{"compound": "CaO", "space_group": "P63/mmc, No. 194", "method": "r²SCAN", "static permittivity behind the polarons": 8.5, "mean energy of the longitudinal polar phonons [meV]": 68}